Computed values

At the BEEF-vdW level, NiGe (P213) shows a density of states within about 0.2 eV of the Fermi level of 0.459 states/eV per atom.
At the r2SCAN level, the (011) surface of Sr2SiS4 (P21/m) shows a surface energy of 0.3 J/m2.
At the r2SCAN+rVV10 level, LaAsSe (Cmce) shows a field gradient Vzz (La) of 4.62 ×10²¹ V/m², a field gradient's asymmetry (La) of 0.44, a quadrupole coupling size (La) of 23.0 MHz, a highest NQR line (La) of 4.84 MHz, a field gradient Vzz (As) of -34.7 ×10²¹ V/m² and a field gradient's asymmetry (As) of 0.20.
According to r2SCAN+rVV10 with HSE06 band edges, a GeO2(110) [P42/mnm]/GaAs(110) [F-43m] heterostructure has a valence offset (film less substrate) of -2.50 eV and a conduction offset (film less substrate) of -0.0580 eV.
At the r2SCAN+rVV10 level, a-Hf0.51Al0.26Ti0.23O1.87 (remark: a learned potential made the glass) shows a Cahill-Pohl minimum thermal conductivity at 300 K of 1.0 W/(m K), a Cahill-Pohl minimum thermal conductivity at high temperature of 1.2 W/(m K), a longitudinal speed of sound of 5.28 km/s and a transverse speed of sound of 2.77 km/s.
According to TASK, In substituting for Pb (site 3 of 3) in Pb3TiSn2O9 (P3m1) (1 out of 6) (remark: doubtful) has a net spin moment of the cell of 1 μB and a largest spin moment on one atom of 0.469 μB.
At the r2SCAN level, Ba4MgIn3 (P4/mmm) shows a net magnetic moment of 0.0 μB/atom.
According to r2SCAN+rVV10 shifted to the HSE06 gap, Rb2YNpSe4 (P2/m) has a refractive index at 589 nm (nearly perpendicular to the ab plane) of 2.32, a refractive index at 589 nm (at 5° from a) of 2.64 and a refractive index at 589 nm (along b) of 2.79.